Calculated properties

Calculations on La2RhNiB2N2 in No. 115 with HSE06 yield a cell volume V of 106.6 Å³ and a number of atoms in the cell of 8. With optB88-vdW, we obtain for Ta5CrC6 in No. 12 a cell volume V (24 atoms) of 263.3 Å³. Calculations on Ga3AlAs4 in No. 160 with PBEsol yield a cell volume V (hexagonal axes) of 545.0 Å³ and a number of formula units Z of 3. With r²SCAN+D3(BJ), we obtain for TaNb2O6 in No. 136 a cell volume V of 212.4 Å³ and a number of formula units Z of 2. With MACE-MPA-0 (machine-learned potential), we obtain for B1 barium telluride a cell volume V (8 atoms) of 355.3 Å³. With r²SCAN+rVV10, we obtain for Mg7HgTa4O18 in P3 a cell volume V of 331.8 Å³, a number of formula units Z of 1 and a volume per atom of 11.06 Å³. Calculations on Si3C in No. 160 with PET-OMat-S (machine-learned potential) yield a cell volume V (hexagonal axes) of 178.0 Å³ and a number of atoms in the cell of 12. Calculations on CeEuTe6 in No. 38 with r²SCAN+rVV10 yield a cell volume V of 500.5 Å³ and a number of formula units Z of 2. Calculations on Pb2SnHgSe4 in P2/m with PBEsol yield a cell volume V (8 atoms) of 211.4 Å³. With r2SCAN, we obtain for CsNi3Sn5 in P4mm a cell volume V of 238.0 Å³ and a number of atoms in the cell of 9. Calculations on Pb4S3 in C2/m with PBEsol yield a cell volume V of 368.2 Å³, a number of formula units Z of 2 and a volume per atom of 26.30 Å³. Calculations on Hf2NiP in No. 11 with r2SCAN yield a cell volume V (Z = 2) of 128.7 Å³. With r2SCAN, we obtain for Ti14Nb5O4N17 in No. 156 a cell volume V (40 atoms) of 406.0 Å³. Calculations on SrPbTe2 in No. 166 with PBEsol yield a cell volume V (hexagonal axes) of 419.4 Å³ and a number of atoms in the cell of 12. Calculations on Ti2BTe in No. 166 with PET-OMat-S (machine-learned potential) yield a cell volume V (hexagonal axes) of 196.4 Å³ and a number of atoms in the cell of 12. With r²SCAN+rVV10, we obtain for LaYNiS5 in No. 2 a cell volume V (Z = 4) of 655.0 Å³. Calculations on MnNiBi in No. 129 with r2SCAN yield a cell volume V (6 atoms) of 110.6 Å³. With PBEsol, we obtain for Cd3Se2Te in No. 156 a cell volume V of 362.1 Å³ and a number of formula units Z of 2. Calculations on GaAlNP in No. 156 with PBE yield a cell volume V (Z = 1) of 64.28 Å³. With r2SCAN, we obtain for AgCd2InSb4 in Pc a cell volume V (Z = 2) of 464.3 Å³. With MACE-MPA-0 (machine-learned potential), we obtain for Fe2Rh5Pd in No. 139 a cell volume V of 225.4 Å³ and a number of formula units Z of 2. With PBE+U, we obtain for Bi2Cr2Fe2O9 in No. 14 a cell volume V of 420.0 Å³ and a number of formula units Z of 2. Calculations on LiAgGa2S4 in No. 82 with r²SCAN+D3(BJ)-ATM yield a cell volume V of 327.7 Å³ and a number of formula units Z of 2. With r2SCAN, we obtain for CuPt-type Ga2AsSb a cell volume V (hexagonal axes) of 310.0 Å³ and a number of formula units Z of 3. Calculations on YSc2In2N5 in No. 160 with LAK yield a cell volume V (hexagonal axes, Z = 3) of 385.7 Å³ and a volume per atom of 12.86 Å³. With PBEsol, we obtain for Rb3K3OTe2 in No. 42 a cell volume V of 1249 Å³ and a number of formula units Z of 4. Calculations on TiNiGa in P63/mmc with r2SCAN yield a cell volume V of 81.48 Å³ and a number of formula units Z of 2. With PBE, we obtain for CdHgO2 in P4/mmm a cell volume V (4 atoms) of 57.05 Å³. With r²SCAN+rVV10, we obtain for SrGe2Br6 in No. 14 a cell volume V (18 atoms) of 599.4 Å³ and a volume per atom of 33.30 Å³. Calculations on Ca2PH in No. 156 with PBE yield a cell volume V of 98.95 Å³ and a number of formula units Z of 1. Calculations on Gd3Sc3Pd2Ag in No. 189 with PBE yield a cell volume V (Z = 1) of 217.8 Å³. Calculations on VPtSi in No. 216 with PBE yield a cell volume V of 198.0 Å³, a number of atoms in the cell of 12 and a volume per atom of 16.50 Å³.